[Boltzmann equation in the hybrid HSE06] ZnMnSnN3 (C222), temperature: 300 (remark: without scattering by spins, k-mesh untested): mean lattice thermal conductivity in HSE06 at 300 K = 25.9 W/(m K), lattice thermal conductivity in its worst direction at 300 K by the Boltzmann equation in HSE06 = 21.71 W/(m K), ratio of the best direction's lattice thermal conductivity to the worst's at 300 K by the Boltzmann equation in HSE06 = 1.33
[r2SCAN+U] CuMnO8P2 (P21/m, monoclinic), at 600 K: lattice thermal conductivity = 1.8 W/(m K), isotopically pure lattice thermal conductivity = 1.8 W/(m K), lattice thermal conductivity in 100 nm grains = 1.7 W/(m K), lattice thermal diffusivity = 0.61 mm²/s, isochoric heat capacity = 2.96 MJ/(m³ K), heat capacity weighted anharmonic linewidth percent of frequency = 5.9
[r2SCAN with HSE06 band edges] HfNi2Si2/ZnO (0001) interface (remark: this method failed its lab check): electron barrier = -1.58 eV, hole barrier = 4.08 eV
[r2SCAN+rVV10 with HSE06 band edges] Pnma SrRuO3(010) on Pm-3m SrTiO3(100) (remark: this method failed a lab check: a barrier's change between two metals on one substrate): electron barrier = 1.00 eV, hole barrier = 2.34 eV; vs observed: SrRuO3 on SrTiO3: Schottky barrier for electrons 1.28 eV ((001) face, Nb-doped substrate, SrO-terminated interface, epitaxial SrRuO3 film, local barrier, BEEM)
[HSE06 hybrid DFT] Br6InNaSr2 (R3, rhombohedral): calculated band gap = 4.10 eV
[BLYP] Pd2SbTe3 (P-3, trigonal): density of states within about 0.4 eV of the Fermi level = 0.479 states/eV per atom
[PET-OMAD-S (machine-learned potential)] AuCl4K5 (C2/m, monoclinic): lowest optical phonon at the zone centre (negative if imaginary) = 37.80 cm⁻¹
[r2SCAN+U+rVV10 and HSE06] F2O7Te2V2 (P-1, triclinic): electronic permittivity = 4.10, ionic permittivity = 11.7, refractive index = 2.02, birefringence = 0.243, reflectance below the gap = 0.115, electronic polarisability = 20.1 Å³ per formula unit
[r2SCAN+SOC] CaIn2Se4 (Cccm, orthorhombic): valence spin splitting = 0.00 meV, valence spin splitting coefficient α = 0.00 eV Å, conduction spin splitting = 0.00 meV, conduction spin splitting coefficient α = 0.00 eV Å
[HSE06 hybrid DFT] ordered Hf0.5Zr0.5O2 (Pc, monoclinic), tungsten-on-hafnium substitution paired with an yttrium-on-hafnium substitution, an ordered alloy (remark: some electrons of W_Hf–Y_Hf(-5) may be the host's own; W_Hf–Y_Hf(-5) may not be converged; some electrons of W_Hf(-6) may be the host's own; W_Hf(-6) may not be converged; the host may rearrange around W_Hf(-6)): binding energy (positive if they attract) (Fermi level at the conduction band's bottom) = -0.38 eV
[mTASK] BaBi2Sr2 (P-3m1, trigonal): calculated band gap = 2.56 eV
[r2SCAN+rVV10] C22H16Cl4CuS18 (P-1, triclinic): magnetisation = 0.013 T